[DFT (PBE)] InCdCsTe3 in C2/c: conventional cell volume = 4087 Å³, number of atoms in the cell = 96, volume per atom = 42.57 Å³
[DFT-LDA] Pt2TiSe6 in C2/m: volume of the conventional unit cell (Z = 2) = 362.5 Å³, volume per atom = 20.14 Å³